[LDA+SOC] AuSn2 (Fm-3m): density of states within about 0.4 eV of the Fermi level = 0.480 states/eV per atom
[r2SCAN] PbBiO2I (I4mm): electron mass (in the ab plane) = 0.26 m_e, electron mass (along c) = 2.4 m_e
[r2SCAN] Fe5B2 (Cmmm), (001) face, terminated by a half layer of Fe, with Fe2B2 beneath: work function = 3.83 eV
[PET-OMat-S (machine-learned potential)] SrGeS2 (R-3m): lowest optical phonon at the zone centre (negative if imaginary) = -40.55 cm⁻¹
[r2SCAN] YAgOS (Pcca): electron density of states mass = 1.5 m_e, effective density of conduction states at 300 K = 4.8e+19 per cm³, distance to the next conduction band = 0.00 eV, hole mass = 1.2 m_e, hole density of states mass = 1.3 m_e, effective density of valence states at 300 K = 3.8e+19 per cm³
[r2SCAN+rVV10 with HSE06 band edges] SrIn2S4 (Fddd), Li on Sr's site, site 8b at 0.12 0.12 0.62, in the growth that favours it most (remark: further charges may be stable): formation energy with Fermi level at valence band top (charge 0) = 1.98 eV, formation energy with Fermi level at valence band top (charge -1) = 2.66 eV
[DD-RSH-CAM] NaP15 (P-1), Si on P's site, site 2i at 0.34 0.69 0.93: transition level above valence band (+1/0) = 0.62 eV, transition level below conduction band (+1/0) = 1.57 eV, transition level above valence band (0/-1) = 1.03 eV, transition level below conduction band (0/-1) = 1.16 eV
[r2SCAN+rVV10] Hg3Al2Se6 (R3): nearest neighbours (Al–Se) = 2.37 Å, nearest neighbours (Hg–Se) = 2.57 Å
[r2SCAN+rVV10] C5H2AgN5 (Pna2_1): nearest neighbours (N–H) = 1.01 Å, nearest neighbours (C–N) = 1.16 Å, nearest neighbours (Ag–N) = 2.21 Å
[r2SCAN+D3] orthorhombic OsB2: energy of formation = -0.24 eV per atom
[r2SCAN] Fe5N (C222_1): net moment = 2.21 μB per atom
[r2SCAN] BaAl2GeS6 (P1): field gradient Vzz (Ba) = 1.17 ×10²¹ V/m², field gradient's asymmetry (Ba) = 0.64, quadrupole coupling size (Ba) = 6.69 MHz, highest NQR line (Ba) = 3.57 MHz, field gradient Vzz (Ge) = 1.61 ×10²¹ V/m², field gradient's asymmetry (Ge) = 0.42
[r2SCAN] La8CoRh5 (I-4): plasma frequency = 1.97 eV, rms Fermi velocity = 2.16 ×10⁵ m/s, resistivity times mean free path = 30.8 ×10⁻¹⁶ Ω m², lowest plasma frequency = 1.95 eV, highest plasma frequency = 1.98 eV, resistivity times mean free path along best axis = 30.0 ×10⁻¹⁶ Ω m²
[r2SCAN+rVV10] KNaIn2Cl8 (I-4): electron density of states mass = 0.54 m_e, effective density of conduction states at 300 K = 9.9e+18 per cm³, distance to the next conduction band = 1.11 eV, hole mass = 5.2 m_e, hole density of states mass = 11 m_e, effective density of valence states at 300 K = 9.8e+20 per cm³
[r2SCANh] K4Ta3NbO12 (Im-3m): calculated band gap = 3.16 eV
[r2SCAN] Ba2BiSbO6 (Cm), periodic 2/2 multilayer: hole mass (harmonic mean over directions) = 1.010 m_e